Computed values

Compound  Space group  Case  Method  Remark  Result
wurtzite-derived Mg2SbN3  -  point defect Sb_{N}, on the 8b lattice site at 0.16, 0.17, 0.39  r²SCAN with HSE06 band edges  further charges may be stable  unpaired electron number in the q = +4 state 0.00; unpaired electron number in the q = +3 state 1; unpaired electron number in the q = +2 state 0.00; unpaired electron number in the q = +1 state 1; unpaired electron number in the q = 0 state 0.00
MgLu2O4  Cmce, No. 64  -  AM05  doubtful  directionally averaged hole effective mass (harmonic mean) 2.034 m_0
NbNi2Ag  P4/mmm  -  DFT-HSE06  without LO-TO splitting  highest-frequency Γ mode without LO–TO splitting 233 cm^-1
ScNbS4  C2/m, No. 12  -  r²SCAN+rVV10  -  calculated electronic band gap 0.00 eV